With r²SCAN, we obtain for Sr2AgGa4Al3 in P-4m2 an ε_2^inter(3 eV) of 18 and an ε_2^inter(5 eV) of 4.7.

With r²SCAN, we obtain for ZnCu₂Pd₃ in P3̄m1, trigonal an ε_2^inter(3 eV) of 9.8 and an ε_2^inter(5 eV) of 5.2.

With r²SCAN, we obtain for GaPd₁₂Sb₃ in P4/mmm, tetragonal an ε_2^inter(3 eV) of 12 and an ε_2^inter(5 eV) of 6.8.

With r²SCAN, we obtain for Ir₂Hf in I4₁/amd, tetragonal an ε_2^inter(3 eV) of 23 and an ε_2^inter(5 eV) of 15.

With r²SCAN, we obtain for Rh₃Ge₂ in P3̄m1, trigonal an ε_2^inter(3 eV) of 14 and an ε_2^inter(5 eV) of 8.9.

Calculations on TaScC₂ in R3̄m, rhombohedral with r²SCAN yield an ε_2^inter(0.5 eV) of 22, an ε_2^inter(0.75 eV) of 29, an ε_2^inter(1 eV) of 26, an ε_2^inter(1.25 eV) of 21, an ε_2^inter(1.5 eV) of 18 and an ε_2^inter(2 eV) of 14.

With r2SCAN+rVV10, we obtain for Au2InBi2 in P63/mmc an ε_2^inter(3 eV) of 12 and an ε_2^inter(5 eV) of 4.7.

Calculations on Ga₈Pt₃Y₃ in C2/m, monoclinic with r²SCAN yield an ε_2^inter(3 eV) of 16 and an ε_2^inter(5 eV) of 8.5.

Calculations on ordered Y₂CTe₀.₅S₀.₅ in P6̄m2, hexagonal with r²SCAN yield an ε_2^inter(3 eV) of 4.4 and an ε_2^inter(5 eV) of 8.2.

With r²SCAN, we obtain for Y2InSn in P21/m an ε_2^inter(0.5 eV) of 26, an ε_2^inter(0.75 eV) of 23, an ε_2^inter(1 eV) of 17, an ε_2^inter(1.25 eV) of 11, an ε_2^inter(1.5 eV) of 14 and an ε_2^inter(2 eV) of 14.

Calculations on Rh9Ir2Pd in P4/mmm with r²SCAN yield an ε_2^inter(0.5 eV) of 235, an ε_2^inter(0.75 eV) of 102, an ε_2^inter(1 eV) of 68, an ε_2^inter(1.25 eV) of 55, an ε_2^inter(1.5 eV) of 47 and an ε_2^inter(2 eV) of 31.

Calculations on V₂TaTi₂B₆ in Cmmm, orthorhombic with r²SCAN yield an ε_2^inter(0.5 eV) of 60, an ε_2^inter(0.75 eV) of 47, an ε_2^inter(1 eV) of 37, an ε_2^inter(1.25 eV) of 30, an ε_2^inter(1.5 eV) of 25 and an ε_2^inter(2 eV) of 21.

With r²SCAN, we obtain for Ga₂Pt₄La₃ in C2/m, monoclinic an ε_2^inter(0.5 eV) of 82, an ε_2^inter(0.75 eV) of 44, an ε_2^inter(1 eV) of 32, an ε_2^inter(1.25 eV) of 25, an ε_2^inter(1.5 eV) of 19 and an ε_2^inter(2 eV) of 13.

With r²SCAN, we obtain for AlAg₃Ca in P6₃/mmc, hexagonal an ε_2^inter(0.5 eV) of 62, an ε_2^inter(0.75 eV) of 49, an ε_2^inter(1 eV) of 58, an ε_2^inter(1.25 eV) of 35, an ε_2^inter(1.5 eV) of 26 and an ε_2^inter(2 eV) of 12.

Calculations on Al₁₆Mg₁₃ in I4̄3m, cubic with r²SCAN yield an ε_2^inter(3 eV) of 7.0 and an ε_2^inter(5 eV) of 1.3.

Calculations on FeRh₂Si in P4/mmm, tetragonal with r²SCAN yield an ε_2^inter(0.5 eV) of 13, an ε_2^inter(0.75 eV) of 13, an ε_2^inter(1 eV) of 17, an ε_2^inter(1.25 eV) of 22, an ε_2^inter(1.5 eV) of 24 and an ε_2^inter(2 eV) of 18.